* Ag$_{3}$SbTe$_{4}$ (space group I$\bar{4}$2m): DFT (PBEsol) unit cell volume 511.2 Å³, number of formula units Z 2
* TaRu$_{3}$Al$_{2}$ (space group Cmmm): rev-vdW-DF2 unit cell volume (Z = 2) 171.7 Å³
* RbCuMnF$_{6}$ (space group C2/m): r²SCAN+U volume of the unit cell 552.2 Å³, number of atoms in the cell 36
* CaMoO$_{4}$ (space group I4$_{1}$/amd): DFT (PBEsol) unit-cell volume 353.3 Å³, number of formula units Z 4
* Cs$_{2}$HgP$_{2}$S$_{6}$ (space group R$\bar{3}$m): r²SCAN+rVV10 unit cell volume (hexagonal axes, Z = 3) 871.2 Å³
* SrCl$_{2}$ (space group P$\bar{3}$m1): r²SCAN+D3(BJ) unit cell volume 94.41 Å³, number of formula units Z 1, volume per atom 31.47 Å³
* orthorhombic perovskite BiInO$_{3}$ (space group Pna2$_{1}$): r²SCAN+D4 unit cell volume (Z = 4) 279.9 Å³
* Li$_{4}$SrSe$_{2}$Br$_{2}$ (space group P4/mmm): PET-MAD-S 1.6 (machine-learned potential) cell volume V 231.4 Å³, number of atoms in the cell 9
* hcp Ni (space group P63/mmc): EAM (force field) volume of the conventional unit cell (2 atoms) 21.90 Å³, volume per atom 10.95 Å³
* K4Ge(P2S6)2 (space group C2/c): MS2 unit cell volume 2283 Å³, number of formula units Z 4, volume per atom 27.18 Å³
* BGaAlSb$_{3}$ (space group P3m1): SevenNet-0 (machine-learned potential) volume of the conventional unit cell (Z = 1) 151.4 Å³, volume per atom 25.23 Å³
* CdZnHfSe$_{4}$ (space group I$\bar{4}$): HSE06 hybrid DFT unit cell volume (14 atoms) 399.0 Å³
* TiNb$_{3}$C$_{2}$N$_{2}$ (space group I4/mmm): DFT (PBEsol) cell volume (16 atoms) 167.9 Å³, volume per atom 10.49 Å³
* Zn$_{15}$PtO$_{16}$ (space group Cm): r2SCAN meta-GGA unit-cell volume (Z = 2) 771.2 Å³, volume per atom 12.05 Å³
* TaIn (space group Pm$\bar{3}$m): DFT (PBE) volume of the conventional unit cell (Z = 1) 39.40 Å³
* hexagonal ZrRuP: DFT (PBEsol) volume of the conventional unit cell 134.3 Å³, number of atoms in the cell 9
* Pd2AuAl (space group P4/mmm): AM05 unit-cell volume (Z = 1) 59.24 Å³
* PdS (space group P6$_{3}$/mmc): HSE06 hybrid DFT conventional cell volume 63.82 Å³, number of atoms in the cell 4, volume per atom 15.96 Å³
* Cd$_{2}$Hg$_{4}$STe$_{5}$ (space group P3m1): SOGGA unit cell volume 389.1 Å³, number of formula units Z 1
* LuSi$_{2}$TaO$_{8}$ (space group I$\bar{4}$m2): DFT (PBEsol) unit cell volume (Z = 2) 257.4 Å³, volume per atom 10.72 Å³
* Na$_{2}$AgAuSe$_{2}$ (space group P$\bar{6}$m2): WC volume of the unit cell 135.1 Å³, number of formula units Z 1
* anatase TiO$_{2}$: revTPSS unit cell volume (12 atoms) 139.8 Å³
* SnWO5 (space group Amm2): PET-OMat-S (machine-learned potential) cell volume (14 atoms) 203.9 Å³
* NbFeAs (space group P-62m): HSE06 hybrid DFT (remark: not the ground state; doubtful: it relaxed to a cell whose proportions differ from the given one's by over 8%) conventional cell volume 131.4 Å³, number of atoms in the cell 9